DFT results

Within r2SCAN+rVV10, wurtzite-stannite Cu2MgSiS4(010) with a rhombohedral KLaO2(0001) overlayer is found to have a work of interfacial separation of 0.213 J/m², a minimum distance across the interface d_min of 3.40 Å and an interface dipole of -1.43 eV.
orthorhombic LaRhO3(100) with a CaF2-type NiSi2(110) overlayer was studied in r2SCAN+rVV10 (remark: this method failed a lab check: work of separation), where its work of interfacial separation equals 3.15 J/m².
Within r2SCAN+rVV10, Pmn21 Ag3PS4(010) on P42/nmc ZrO2(101) is found to have a work of interfacial separation of 0.611 J/m², a minimum distance across the interface d_min of 2.51 Å and an interface dipole of 0.228 eV.
Within r2SCAN+rVV10, P63/mmc Nb2AlC(0001) on P63/mmc AuSn(10-10) is found to have a work of interfacial separation of 3.21 J/m², a minimum distance across the interface d_min of 2.83 Å and a V_CPD of 0.34 eV.
cubic Fe(110) with a L12 ThRh3(110) overlayer was studied in r2SCAN+rVV10, where its work of interfacial separation equals 4.81 J/m², its minimum distance across the interface d_min equals 2.45 Å and its V_CPD equals -0.718 eV.
Within r2SCAN+rVV10, P21/c HfO2(10-1) on P-3m1 Pr2O2Se(01-11) is found to have a work of interfacial separation of 1.41 J/m², a minimum distance across the interface d_min of 2.10 Å and an interface dipole of 1.02 eV.
Within r2SCAN+rVV10, rhombohedral MgPSe3(0001) with a L12 NbRh3(111) overlayer (remark: this method failed a lab check: work of separation) is found to have a work of interfacial separation of 1.82 J/m².
Within r2SCAN+rVV10, cubic CuI(110) with a cubic LaPd3(110) overlayer (remark: this method failed a lab check: work of separation) is found to have a work of interfacial separation of 1.51 J/m².
orthorhombic SrSnO3(010) with a cubic TiN(100) overlayer was studied in r2SCAN+rVV10 (remark: this method failed a lab check: work of separation), where its work of interfacial separation equals 2.37 J/m².
Within r2SCAN+rVV10, CrVO4-type InVO4(010) with a trigonal PtSe2(0001) overlayer (remark: this method failed a lab check: work of separation) is found to have a work of interfacial separation of 0.312 J/m².
Within r2SCAN+rVV10, tetragonal Na2HgO2(001) with a cubic antiperovskite Ca3PN(100) overlayer, coincidence cell 2 is found to have a work of interfacial separation of 0.590 J/m², a minimum distance across the interface d_min of 2.27 Å and an interface dipole of 0.966 eV.
I41/amd Mo2N(001) on P42/mnm MgTa2O6(100) was studied in r2SCAN+rVV10 (remark: this method failed a lab check: work of separation), where its work of interfacial separation equals 1.37 J/m².
Within r2SCAN+rVV10, tetragonal BaSrTi2O6(110) [perovskite (100)] with an antifluorite Ir2P(100) overlayer (remark: this method failed a lab check: work of separation) is found to have a work of interfacial separation of 3.24 J/m².
hexagonal TaS2(0001) with a rhombohedral Ni3S2(10-11) overlayer was studied in r2SCAN+rVV10, where its work of interfacial separation equals 0.797 J/m², its minimum distance across the interface d_min equals 2.27 Å and its V_CPD equals -1.41 eV.
Mg(0001)/Ti-ended Ti5Si3(10−11) was studied in r2SCAN+rVV10, where its work of separation (WoS) equals 2.14 J/m², its adhesion work (no more than twice the surface energy of the metal) equals 1.33 J/m², its contact angle equals 0 deg and its interface spacing equals 1.80 Å.
cubic BaZrO3(100) with a tetragonal Cu2CdSiTe4(001) overlayer was studied in r2SCAN+rVV10, where its work of interfacial separation equals 0.822 J/m², its minimum distance across the interface d_min equals 1.93 Å and its interface dipole equals 0.322 eV.